Ga8Ag3Y3 [Immm]; r²SCAN; energy above hull (E_hull) 1 meV per atom; cohesive energy 3.63 eV per atom; DOS at the Fermi level 0.21 per eV per atom; band-structure Sommerfeld coefficient γ_band 7.0 mJ/(mol K²); density ρ 7.25 g/cm³
Al4ZnPd3La2 [P-4m2]; r²SCAN; energy above hull (E_hull) 33 meV per atom; cohesive energy 4.38 eV per atom; DOS at the Fermi level 0.77 per eV per atom; band-structure Sommerfeld coefficient γ_band 18.2 mJ/(mol K²); density ρ 6.45 g/cm³
Fe2Ni9Pd [P4/mmm]; r²SCAN; energy above hull (E_hull) 24 meV per atom; cohesive energy 4.68 eV per atom; DOS at the Fermi level 0.69 per eV per atom; band-structure Sommerfeld coefficient γ_band 19.7 mJ/(mol K²); density ρ 9.28 g/cm³
NbTaSi4 [C2/m]; r²SCAN; energy above hull (E_hull) 100 meV per atom; cohesive energy 5.91 eV per atom; DOS at the Fermi level 0.27 per eV per atom; band-structure Sommerfeld coefficient γ_band 3.90 mJ/(mol K²); density ρ 7.33 g/cm³; ΔHf (incl. SOC) -0.398 eV per atom
BaCaSi2 [Pmc21]; r²SCAN; energy above hull (E_hull) 68 meV per atom; cohesive energy 3.87 eV per atom; DOS at the Fermi level 0.36 per eV per atom; band-structure Sommerfeld coefficient γ_band 3.44 mJ/(mol K²); density ρ 3.46 g/cm³
CoFe [C2/m]; r²SCAN; energy above hull (E_hull) 71 meV per atom; cohesive energy 4.84 eV per atom; DOS at the Fermi level 0.49 per eV per atom; band-structure Sommerfeld coefficient γ_band 2.32 mJ/(mol K²); density ρ 8.38 g/cm³ [lab value: CoFe (phase not stated): density 8.3 g/cm³ (Permendur, nominal 50% Co)]
PtNb2Ti [P4_2/mmc]; r²SCAN; energy above hull (E_hull) 12 meV per atom; cohesive energy 6.38 eV per atom; DOS at the Fermi level 0.62 per eV per atom; band-structure Sommerfeld coefficient γ_band 5.80 mJ/(mol K²); density ρ 10.56 g/cm³; ΔHf (incl. SOC) -0.576 eV per atom
Ir3Sr4C5 [C2/m]; r²SCAN; energy above hull (E_hull) 23 meV per atom; cohesive energy 5.78 eV per atom; DOS at the Fermi level 0.38 per eV per atom; band-structure Sommerfeld coefficient γ_band 10.7 mJ/(mol K²); density ρ 7.15 g/cm³; ΔHf (incl. SOC) -0.224 eV per atom